| Compound | Symmetry | Case | Theory | Remark | Result |
|---|---|---|---|---|---|
| ZnSnAsP | I212121 | 1 + 1 superlattice | MACE-MPA-0 (machine-learned potential) | - | Hill shear modulus 28.73 GPa; Young's modulus (Voigt–Reuss–Hill average) 75.30 GPa; maximum phonon frequency at Γ (simulation cell) 310.0 cm^-1; VRH Poisson's ratio 0.311; longitudinal sound speed in the polycrystalline material 4.630 km/s; polycrystalline shear wave velocity 2.427 km/s |
| In4GeBi2S | I-42m | - | mBEEF | - | ΔHf -0.13 eV per atom |
| HfIrAl | Cmcm | - | DFT-r2SCAN | - | second-order elastic constant C44 86.3 GPa; second-order elastic constant C55 120 GPa; second-order elastic constant C66 77.2 GPa |
| MnPt7Ge2 | I4/mmm | - | DFT-r2SCAN | - | d ln μ/d ln V of the magnetic moment μ 0.23; bulk modulus (K) 206 GPa |
| ordered Na0.75Li0.25AgCl2 | R-3m | - | DFT-r2SCAN | - | occupation n_4d per Ag atom 9.9; centre of gravity of the occupied Ag 4d states with respect to the top of the valence band -1.56 eV; occupation n_3p per Cl atom 5.7; centre of gravity of the occupied Cl 3p states with respect to the top of the valence band -2.60 eV |
| BaMoON2 | C2221 | - | DFT-r2SCAN | - | electron effective mass along b 0.48 m₀; electron effective mass me* along the a direction 1.7 m₀; me*[001] 2.7 m₀ |
| gallium monoarsenide (GaAs) | - | Ga-on-As antisite complexed with a Sn atom occupying a Ga lattice site | DFT-HSE06 | Ga_As–Sn_Ga(+1) can rearrange into a lower defect | association energy for Ga_As⁰ + Sn_Ga⁺ ⇌ (Ga_As-Sn_Ga)⁺ (positive = bound) 0.49 eV |
| K2GeI2Cl2 | I4/mmm | - | r2SCAN+rVV10 | - | electron effective mass 0.32 m₀ |
| Cs3NaZn2Cl8 | P-3m1 | - | r2SCAN+rVV10 shifted to the HSE06 gap | - | long-wavelength refractive index 1.64; optical permittivity ε_opt 2.71; 589 nm refractive index 1.66; long-wavelength birefringence 0.024; Δn at 589 nm 0.026; Abbe coefficient 48 |
| CaLaNiPd | Amm2 | - | DFT-r2SCAN | - | occupation n_4d per Pd atom 9.5; Pd 4d-band center vs. EF (occupied states) -3.30 eV |
| LaBi3 | I4/mmm | - | r2SCAN+rVV10 | - | second-order elastic constant C11 79.8 GPa; second-order elastic constant C12 76.7 GPa; second-order elastic constant C13 35.4 GPa; second-order elastic constant C33 73.8 GPa; second-order elastic constant C44 9.9 GPa; second-order elastic constant C66 39.0 GPa |
| ordered Ta0.2Nb0.8Ir | P4/mmm | 193Ir Mössbauer spectroscopy | DFT-r2SCAN | - | mean IS (vs. metallic Ir) 1.06 mm/s |
| Sr2AgZn | Amm2 | - | PET-OMAD-S (machine-learned potential) | - | atomic volume 30.3 Å³/atom |
| K2HfH6 | P-62m | Sr on K's site | r2SCAN with HSE06 band edges | further charges may be stable | number of unpaired electrons (q = +1) 0.00; number of unpaired electrons (q = 0) 1 |
| Ba7Ca2 | P-31m | - | DFT-r2SCAN | - | bulk modulus (K) 9.3 GPa |
| Im-3m Mo(111) on R-3m B(10-11), fit 2 | - | - | r2SCAN+rVV10 with HSE06 band edges | this method failed a lab check: a barrier's change between two metals on one substrate | ΦBn 1.06 eV; ΦBp 0.992 eV |